DFT results

Boltzmann equation in r2SCAN+rVV10 predicts that BeS3Si in P42/mnm, #136 (temperature: 300) has an average lattice thermal conductivity at 300 K (r2SCAN+rVV10) of 18.7 W/m·K, a smallest eigenvalue of the κ_L tensor at 300 K (r2SCAN-BTE) of 17.41 W/m·K, a lattice thermal conductivity anisotropy ratio κ_max/κ_min at 300 K (BTE, r2SCAN) of 1.22, a ⟨Γ/ω⟩ (phonon BTE, r2SCAN, 300 K) of 0.51 % and a wave-like tunneling fraction of the lattice thermal conductivity at 300 K from the Boltzmann transport equation with r2SCAN of 1.25 %.